- palladium tin arsenide PdSn4As2 (C2/m, No. 12): r2SCAN+rVV10 ⟨q_Bader⟩(Pd) -0.75 e, ⟨q_Bader⟩(Sn) 0.57 e, ⟨q_Bader⟩(As) -0.77 e
- Ba5Al2As6 (Pbam): r2SCAN+rVV10 shifted to the HSE06 gap refractive index in the long-wavelength limit 3.11, ε∞ 9.65, real refractive index (589 nm) 3.43, birefringence in the long-wavelength limit 0.098, birefringence (λ = 589 nm) 0.543, photon energy at which the direct absorption coefficient reaches 1 μm⁻¹ 1.27 eV
- LaPdCu2 (Cmcm): r2SCAN plasma frequency 3.87 eV, vF,rms 5.17 ×10⁵ m/s, λ × ρ0 18.0 ×10⁻¹⁶ Ω m², ħω_p,min 2.78 eV, Drude plasma energy (maximum over directions) 4.41 eV, electrical resistivity times electron mean free path (ρ·λ) for transport along the best axis 14.8 ×10⁻¹⁶ Ω m²
- Mg3N2 (magnesium nitride) (P63/mmc, No. 194), (10-10) facet, film thickness 12.0 Å: LDA (remark: doubtful: it includes the strain energy of another functional's geometry) surface energy γ 1.50 J/m^2